YPSe3S in P-1, No. 2, free carriers (electrons) | r²SCAN with spin–orbit coupling | absolute Seebeck coefficient S(T = 600 K) at doping level N = 1e+18 cm⁻³ -634 μV/K | absolute Seebeck coefficient S(T = 600 K) at doping level N = 1e+19 cm⁻³ -437 μV/K | absolute Seebeck coefficient S(T = 600 K) at doping level N = 1e+20 cm⁻³ -244 μV/K | absolute Seebeck coefficient S(T = 600 K) at doping level N = 1e+21 cm⁻³ -84 μV/K
FeTiSi in Pnma, No. 62 | HSE | DOS near EF (about ±0.4 eV) 0.130 states/eV per atom
MnTiSb in P4/nmm, No. 129 | r²SCAN | d ln M/d ln V 1.10 | bulk modulus B 86.4 GPa
amorphous B60C7H33 (1.481 g/cm3) | r²SCAN+rVV10 (remark: a learned potential made the glass; the alloy has partly unmixed; this method failed its lab check; its conductivities tend to be low) | Allen-Feldman thermal conductivity at 600 K 0.767 W m-1 K-1
trimagnesium diborate in Pnnm, No. 58, 600 K | r²SCAN | median phonon mean free path for heat conduction 11 nm | thermal-conductivity-weighted median phonon group velocity 4.8 km/s | median phonon lifetime (heat-carrying modes) 2.0 ps
AlMg4Y5 in P4/mmm, No. 123 | r²SCAN | mean atomic volume 26.8 Å3/atom
rubidium beryllium fluoroborate in R32, No. 155 | r²SCAN shifted to the HSE06 gap | index of refraction at 589 nm for light polarized perpendicular to the c-axis 1.49 | refractive index along the c axis at 589 nm 1.45
Ca4Ga2Sn5 in P2/m | r²SCAN | Sn 5p PDOS per atom integrated over occupied states 3.0 | barycentre of the filled part of the Sn 5p band referenced to the Fermi energy -2.43 eV
FeSeS in P2/m, No. 10 | r²SCAN | CBM effective mass 2.40 m₀
AlNb2Hf in P4/mmm, No. 123 | r²SCAN | density of states at the Fermi energy including spin-orbit interaction 0.95 per eV per atom | binding energy per atom relative to free atoms (SOC included) 5.79 eV atom⁻¹
CuBi2F12 in P-1, No. 2 | r²SCAN+U+rVV10 | E above hull 0.0 meV atom⁻¹ | mass density 5.92 g/cm³ | ΔHf (incl. SOC) -1.900 eV atom⁻¹
TiAl3-type Pd3V(100), 7.6-Å-thick slab | v2-sregTM (remark: not the ground state) | DOS near EF (about ±0.2 eV) 0.902 states/eV per atom | spin polarisation in the vicinity of the Fermi level 37.97 % | highest spin moment of any atom 1.480 Bohr magnetons
SnZnMgSc in Pmmm, No. 47 | r²SCAN | Sc 3d partial density of states at the Fermi level per eV per Sc atom 0.73 | Zn 3d partial density of states at the Fermi level per eV per Zn atom 0.006 | Sn 5s partial density of states at the Fermi level per eV per Sn atom 0.009 | Sn 5p partial density of states at the Fermi level per eV per Sn atom 0.14
Sc2Sr3O5Br2 in I4/mmm, No. 139 | r²SCAN+rVV10 | CBM effective mass 0.84 m₀
KV2Br6 in C2/m | r²SCAN+U+rVV10 | V 3d partial density of states at the Fermi level per eV per V atom 1.50 | Br 4p partial density of states at the Fermi level per eV per Br atom 0.11
PdRb2Br3Cl in Amm2, No. 38 | r²SCAN+rVV10 | E above hull 1 meV atom⁻¹ | cohesion energy 3.11 eV atom⁻¹ | mass density 3.79 g/cm³